Compound	Symmetry	Method	Mean atoms-in-molecules (AIM) basin volume for Pt [Å3]	Mean atoms-in-molecules (AIM) basin volume for Au [Å3]
PtAu3	C2/m	DFT (r2SCAN)	17.1	16.8